Calculated properties

At the rev-vdW-DF2 level, WMoAs₂Br₂ in P3m1, No. 156 shows a unit cell volume (6 atoms) of 122.5 Å³.

At the HSE12 level, cubic Laves phase TiCo₂ shows a conventional cell volume of 280.1 Å³ and a number of formula units Z of 8.

According to r²SCAN+D3(BJ)-ATM+SOC, W4Nb3 in R3m has a unit-cell volume (hexagonal axes) of 347.3 Å³ and a number of atoms in the cell of 21.

At the PET-MAD-S 1.6 (machine-learned potential) level, Cd₃Zn₂S₂Se₃ in R3m, No. 160 shows a unit-cell volume (hexagonal axes) of 747.5 Å³ and a number of formula units Z of 3.

According to OFR2, ZrNiAs in P6̄m2, No. 187 has a volume of the unit cell (Z = 1) of 47.40 Å³.

At the r2SCAN level, SrIr2Zn in R-3m shows a unit-cell volume (hexagonal axes) of 273.3 Å³, a number of atoms in the cell of 12 and a volume per atom of 22.78 Å³.

At the PET-OMat-S (machine-learned potential) level, Mg₄SeTe₃ in P3m1, No. 156 shows a volume of the unit cell of 260.2 Å³ and a number of formula units Z of 1.

At the PBEsol level, Sc3SbBi2 in P-3m1 shows a unit cell volume of 153.7 Å³ and a number of formula units Z of 1.

According to PBEsol, MnCo₃ in Pm3̄m, No. 221 has a unit-cell volume (Z = 1) of 40.56 Å³.

According to r2SCAN, Na₂Si₃O₇·H₂O in P2₁/c, No. 14 has a volume of the unit cell (Z = 4) of 736.2 Å³.

At the LDA level, 3R-TaS₂ shows a cell volume (hexagonal axes, Z = 3) of 164.7 Å³ and a volume per atom of 18.30 Å³.

At the r²SCAN+rVV10 level, Na₂PrAsSe₂S₂ in P2₁, No. 4 shows a unit cell volume of 389.0 Å³ and a number of atoms in the cell of 16.

According to LDA, Ge₂Ga₂O₅ in P3̄m1, No. 164 has a cell volume V (Z = 1) of 102.0 Å³ and a volume per atom of 11.34 Å³.

At the PET-OMat-S (machine-learned potential) level, ZrTiCuAu₃ in Imm2, No. 44 shows a cell volume V (24 atoms) of 415.6 Å³ and a volume per atom of 17.32 Å³.

At the r2SCAN level, CaSn₂Cl₆ in Amm2, No. 38 shows a cell volume (36 atoms) of 948.2 Å³.

According to rMS-RPBEl, ZrVP in P6̄2m, No. 189 (remark: doubtful) has a volume of the conventional unit cell (9 atoms) of 139.7 Å³.

According to r²SCAN+rVV10, K₂Au₂SnS₄ in P1̄, No. 2 has a cell volume V (18 atoms) of 475.4 Å³.

At the r2SCAN level, HfTaNbN3 in I4mm shows a unit-cell volume (Z = 2) of 133.1 Å³.

At the PBEsol level, Zr₂WGe₂ in P4/mbm, No. 127 shows a unit cell volume (10 atoms) of 173.9 Å³ and a volume per atom of 17.39 Å³.

At the r2SCAN level, Li₂ScGaS₄ in I4̄, No. 82 shows a cell volume of 344.4 Å³, a number of formula units Z of 2 and a volume per atom of 21.52 Å³.

At the EAM (force field) level, CoNi₃ in Pmmn, No. 59 shows a unit cell volume of 88.10 Å³ and a number of formula units Z of 2.

According to PBE, CdHgS₂ in P4̄m2, No. 115 has a unit cell volume of 106.3 Å³, a number of formula units Z of 1 and a volume per atom of 26.57 Å³.

According to PBEsol, Ta3V7Si6 in P-62m has a unit cell volume of 220.0 Å³ and a number of formula units Z of 1.

At the PBEsol level, InB₂N₂P in I4̄m2, No. 119 shows a conventional cell volume (12 atoms) of 127.9 Å³ and a volume per atom of 10.66 Å³.